Calculated properties

FeB-type lanthanum monosilicide in Pnma / revPBE+D3 / magnetic moment: 0.00 μB per formula unit
orthorhombic BaSn₂S₅ in Pccn / DFT (r2SCAN) / total magnetic moment per formula unit: 0.00 μB
orthorhombic EuAuIn₄ in Cmcm / PBE+U (remark: other calculations of this phase find no net moment) / net magnetic moment: 7.1 μB/formula unit
monoclinic NaTcO(AsO₄) in C2/c / DFT (r2SCAN) / total magnetic moment: 0.00 μB/formula unit
tetragonal Hf₅Mn₄Cu in P4/mmm / DFT-PBEsol (remark: other calculations of this phase find no net moment) / net magnetic moment: 1.83 μB/formula unit
tetragonal La₂PtO₄ in I4/mmm / r2SCAN+rVV10 / net moment: 0.00 μB per formula unit
CeB4 in P4/mbm / B3LYP / total magnetic moment per formula unit: 0.97 μB
hexagonal CoCu in P6̄m2 / DFT-PBEsol / magnetic moment per formula unit: 1.58 μB
rhombohedral Mg₂TeSe in R32 / HSE06+D3 / net magnetic moment: 0.00 μB/formula unit
AuCu3-type YSn₃ / DFT (r2SCAN) / total spin moment: 0.00 μB/formula unit
trigonal disodium sulfite (Na₂SO₃) in P3̄ / optB86b-vdW / net magnetic moment per formula unit: 0.00 μB
cubic MnRuAuAl in F4̄3m / hybrid DFT (HSE06) (remark: another spin order may be lower) / total magnetic moment: 5.06 μB/formula unit
BaCrF4 in I4/mcm / r2SCAN+U / total magnetic moment: 4.00 μB/formula unit
L12 VPt₃ / DFT (LDA) / total spin moment: 1.21 μB per formula unit
cubic calcium difluoride (CaF₂) in Fm3̄m / r2SCAN+rVV10 / net magnetic moment per formula unit: 0.00 μB
monoclinic MgNiAl₃ in P2₁/m / DFT (r2SCAN) / net magnetic moment: 0.00 μB/formula unit
half-Heusler ZrRuSb / DFT-PBEsol / magnetic moment: 0.00 μB/formula unit
trigonal Rb₂Cd₃ in P3̄ / r2SCAN+rVV10 / magnetic moment: 0.00 μB per formula unit
cubic ZnCoFe₄O₈ in F4̄3m / DFT (r2SCAN) (remark: the magnetic order is undecided) / magnetic moment: 0.00 μB/formula unit
fluorite-type barium difluoride / optB86b-vdW / magnetic moment: 0.00 μB per formula unit
monoclinic Zr₅TiN₄ in Cm / DFT (r2SCAN) / net magnetic moment: 0.00 μB per formula unit
trigonal IrCo₂Ni in P3m1 / DFT-PBE (remark: another spin order may be lower) / net moment: 4.28 μB/formula unit
tetragonal CdZnTe₂ in P4̄m2 / DFT (r2SCAN) / net magnetic moment: 0.00 μB/formula unit
orthorhombic KNbTeO₆ in Imma / r2SCAN+rVV10 / total magnetic moment: 0.00 μB per formula unit
monoclinic LiMn₃O₂F₆ in P2₁/c / PBE+U (remark: another spin order may be lower) / total magnetic moment per formula unit: 12.0 μB
orthorhombic MgRh₂IrGe₂ in Pnma / DFT (r2SCAN) / magnetic moment: 0.00 μB/formula unit
cubic CaCdNi₄O₈ in F4̄3m / DFT-PBE (remark: another spin order may be lower) / net moment per formula unit: 4.01 μB
CuAl2O4 in Fd-3m / DFT (r2SCAN) / net magnetic moment per formula unit: 1.00 μB
orthorhombic Ti₅Al in Cmmm / DFT (r2SCAN) / magnetic moment per formula unit: 0.00 μB
Cr2InB in P63/mmc / PBEsol+SOC (remark: another spin order may be lower) / magnetic moment: 0.86 μB/formula unit
hexagonal Cr₄GaAlC₂ in P6̄m2 / DFT (r2SCAN) / magnetic moment per formula unit: 0.00 μB
orpiment (arsenious sulfide) in P2₁/c / r2SCAN+rVV10 / net magnetic moment per formula unit: 0.00 μB